DFT results

Task: estimate the DFT-r2SCAN result for ZrTiN2 [I4_1/amd].
Answer: energy above hull 76 meV/atom, cohesive energy 6.86 eV/atom, states at Fermi level 0.41 per eV per atom, unenhanced Sommerfeld coefficient 3.84 mJ/(mol K²) and density 6.38 g/cm³

Q: What does DFT-r2SCAN give for YMg14Mn [P-6m2]?
A: The energy above hull is 55 meV/atom, the cohesive energy is 1.93 eV/atom, the states at Fermi level is 0.45 per eV per atom, the unenhanced Sommerfeld coefficient is 16.8 mJ/(mol K²) and the density is 2.19 g/cm³.